Fe2HfSn [Fm-3m], 119Sn Mössbauer resonance | DFT-r2SCAN | δ(Sn) relative to CaSnO3 or SnO2 1.21 mm/s | Mössbauer quadrupole splitting of tin -0.04 mm/s | Sn-site V_zz 0.44 ×10²¹ V/m² | η_Q(Sn) 0.00
Sr2Cu(HSeO3)2(SeO3)2 [P-1] | DFT-r2SCAN | formation energy from the elements -1.4 eV/atom
SnPbSi2CGe3 [Cm] | DFT-HSE06 | density of states N(E) averaged over approximately E_F ± 0.4 eV 0.065 states/eV per atom | ΔE_mix vs. Cm Sn2Si2CGe3 and Cm Pb2Si2CGe3 17.46 meV atom⁻¹
Np2O2Cl5 [C2/m] | r2SCAN+U | average Bader volume of Np 16.9 Å³ | average Bader volume of O 16.4 Å³ | average Bader volume of Cl 30.7 Å³
Pt2TiO6 [Pmn21] | r2SCAN+U | formation energy from the elements -1.6 eV/atom
CaRe4B4 [P42/n], element: H | DFT-r2SCAN | mean hydrogen binding energy at interstitial sites -0.01 eV | volumetric swelling on hydrogen uptake 2.6 % | moles of H atoms taken up per mole of host formula units 2
Cs2KAg2Br7 [I4/mmm] | r2SCAN+rVV10 | colour parameter L* 30 | CIELAB a* 29 | CIELAB b* (+ yellow, − blue) 26 | chroma in the CIE L*a*b* colour space 39
R-3m RbLuO2(10-11) on P42/mnm SnO2(110) | r2SCAN+rVV10 | interfacial work of separation 0.391 J/m^2 | shortest nearest-neighbor distance across the interface 2.72 angstrom | potential step due to the interface dipole -2.99 eV
ordered Ag2In0.5Ga0.5 [C2/m] | DFT-r2SCAN | colour parameter L* 87 | CIELAB a* -1 | CIELAB b* (+ yellow, − blue) 0.00 | chroma in the CIE L*a*b* colour space 1
WCo4Cu [F-43m] | DFT-r2SCAN (remark: doubtful: two programs disagree under PBEsol) | Im(ñ) at 589 nm 4.419 | Im(ñ) at 193 nm 2.143
GaP | r2SCANh | ion-clamped dielectric constant 8.88 | lowest Γ-point optical vibrational wavenumber 364 cm-1 | highest phonon frequency at Γ with the non-analytical term correction 403 cm-1 [expt.: electronic permittivity 9.084 (single crystal)]
Ca6GaN5 [P63/mcm], calculated at 600 K | DFT-r2SCAN | median mean free path of heat-carrying phonons 4.0 nm | median velocity of the phonons responsible for heat conduction 3.8 km/s | median relaxation time of heat-carrying phonons 1.0 ps
BaFeTeO6 [P312] | r2SCAN+U (remark: Force constants that were fitted to randomly displaced supercells do give a clearly imaginary mode, which these waves may have missed) | mean onsite force constant of the barium atoms 82 N/m | mean onsite force constant of the iron atoms 366 N/m | mean onsite force constant of the tellurium atoms 675 N/m | mean onsite force constant of the oxygen atoms 210 N/m
a-Al25O62.5Si12.5, chromium dopant on an aluminum site (Cr(Al)), site-averaged, E_F at the VBM, referenced to bcc Cr and fcc Al | DFT-r2SCAN (remark: the same calculation in HSE06 failed its lab check; a learned potential made the glass) | E_f (q = +2) 2.11 eV | E_f (q = +1) 2.00 eV | E_f (q = 0) 3.17 eV | E_f (q = -1) 6.36 eV
NdPtIn [P-62m] | DFT-r2SCAN | D(E_F) 0.82 per eV per atom
Ca2GeTeO7 [Imma], start: r²SCAN, carriers: holes | G0W0 from r2SCAN, with spin-orbit coupling where it matters, averaged at 300 K, over all directions | direction-averaged hole mass from G0W0 1.74 mₑ
MgGaVO4 [P4122], calculated at 300 K | r2SCAN+U | lattice thermal conductivity 31 W/m·K | κ_L (isotopically pure) 32 W/m·K | κ_L at 100 nm grain size 13 W/m·K | thermal diffusivity α (lattice only) 11 mm²/s | isochoric heat capacity Cv 2.93 MJ/(m³ K) | specific-heat-weighted anharmonic phonon linewidth in percent of frequency 0.74
Pd2PuO6 [P-31m] | DFT-r2SCAN | ΔE to next VB (same spin) 0.32 eV
Nb4AlC3(0001) [P63/mmc]/RhF3(01-12) [R-3c] interface | r2SCAN+rVV10 | shortest nearest-neighbor distance across the interface 1.79 angstrom | potential step due to the interface dipole -3.66 eV
LiMgInO3 [Imm2] | DFT-r2SCAN | average Bader volume of Li 3.1 Å³ | average Bader volume of Mg 4.6 Å³ | average Bader volume of In 11.1 Å³ | average Bader volume of O 14.2 Å³
CuAu4Zn3 [I4/mmm] | DFT-r2SCAN | Cu-3d N(E_F) per eV per Cu atom 0.099 | Au-5d N(E_F) per eV per Au atom 0.064 | Zn-3d N(E_F) per eV per Zn atom 0.006
CoCu3Sn6 [P21/c], (001) surface, 18.2 Å film | DFT-PBEsol | density of states N(E) averaged over approximately E_F ± 0.2 eV 0.467 states/eV per atom
SrSn2As2 [R-3m] | HSE06, intrinsic part, bands filled at 300 K | spin Hall conductivity σ_SH from the HSE06 hybrid functional 9 ħ/e S/cm | collinear spin Hall conductivity from HSE06 with spins parallel to the spin current 13 ħ/e S/cm
PtS-type PtO, holes | r2SCAN + SOC (remark: The undoped crystal's own electrons and holes change the coefficient by 10 μV/K or more up to 10²⁰ per cm³ at 300 K, up to 10²¹ at 600 K and up to 10²¹ at 900 K, and the second set's often at heavier doping and lower temperature too. Those values hang on the overlap, and on giving electrons and holes the same relaxation time. r2SCAN can close a real gap) | largest ratio of power factor to scattering time at 300 K with a thermopower of at least 100 μV/K in magnitude 15 ×10¹⁰ W/(m K² s)